{"compound": "beta-Ga₂O₃", "system": "Zn-on-Ga substitution next to a Mg-on-Ga substitution", "method": "HSE06", "remark": "the host may rearrange around Mg_Ga–Zn_Ga(+1)", "binding energy (positive if they attract) (Mg_Ga(0) + Zn_Ga(+1) → Mg_Ga–Zn_Ga(+1)) [eV]": 0.40}
{"compound": "α-quartz SiO2", "space_group": "P3221", "system": "P on Si's site next to P on Si's site", "method": "HSE06", "binding energy (positive if they attract) (Fermi level at the valence band's top) [eV]": -1.32, "binding energy (positive if they attract) (Fermi level at mid-gap) [eV]": -1.32}
{"compound": "monoclinic HfO₂", "space_group": "No. 14", "system": "Cu interstitial next to a Lu-on-Hf substitution", "method": "HSE06", "binding energy (positive if they attract) (Lu_Hf(-1) + Cu_i(+3) → Lu_Hf–Cu_i(+2)) [eV]": 0.88, "binding energy (positive if they attract) (Lu_Hf(-1) + Cu_i(+2) → Lu_Hf–Cu_i(+1)) [eV]": 0.61, "binding energy (positive if they attract) (Lu_Hf(-1) + Cu_i(+1) → Lu_Hf–Cu_i(0)) [eV]": 0.34, "binding energy (positive if they attract) (Lu_Hf(-1) + Cu_i(-1) → Lu_Hf–Cu_i(-2)) [eV]": 0.00}
{"compound": "wurtzite ZnO", "space_group": "No. 186", "system": "Ga-on-Zn substitution next to a Ga-on-Zn substitution", "method": "PBE0", "binding energy (positive if they attract) (Ga_Zn(+1) + Ga_Zn(+1) → Ga_Zn–Ga_Zn(+2)) [eV]": -0.56}
{"compound": "β-Si₃N₄", "space_group": "No. 176", "system": "Si antisite on the N site next to a P-on-Si substitution", "method": "HSE06", "remark": "some electrons of P_Si–Si_N(-4) may be the host's own; P_Si–Si_N(-4) may not be converged; P_Si–Si_N can rearrange into a lower defect; the host may rearrange around P_Si–Si_N(-4); some electrons of P_Si(-3) may be the host's own", "binding energy (positive if they attract) (Fermi level at the conduction band's bottom) [eV]": 2.69}
{"compound": "3C-SiC", "system": "B-on-C substitution next to an Al-on-Si substitution", "method": "HSE06", "remark": "Al_Si(0) may not be converged", "binding energy (positive if they attract) (Al_Si(0) + B_C(0) → Al_Si–B_C(0)) [eV]": 1.11}
{"compound": "cubic GaAs", "system": "H interstitial next to a C-on-As substitution", "method": "r²SCAN", "binding energy (positive if they attract) (C_As(-1) + H_i(+1) → C_As–H_i(0)) [eV]": 1.37}
{"compound": "rutile SnO₂", "system": "Ga-on-Sn substitution next to an Al-on-Sn substitution", "method": "PBE0", "binding energy (positive if they attract) (Al_Sn(0) + Ga_Sn(-1) → Al_Sn–Ga_Sn(-1)) [eV]": 0.38, "binding energy (positive if they attract) (Al_Sn(-1) + Ga_Sn(-1) → Al_Sn–Ga_Sn(-2)) [eV]": -0.40}
{"compound": "α-Al₂O₃", "system": "Ga-on-Al substitution next to a Ca-on-Al substitution", "method": "r²SCAN", "binding energy (positive if they attract) (Ca_Al(+2) + Ga_Al(0) → Ca_Al–Ga_Al(+2)) [eV]": 0.04, "binding energy (positive if they attract) (Ca_Al(+1) + Ga_Al(0) → Ca_Al–Ga_Al(+1)) [eV]": 0.04, "binding energy (positive if they attract) (Ca_Al(0) + Ga_Al(0) → Ca_Al–Ga_Al(0)) [eV]": 0.04, "binding energy (positive if they attract) (Ca_Al(-1) + Ga_Al(0) → Ca_Al–Ga_Al(-1)) [eV]": 0.01}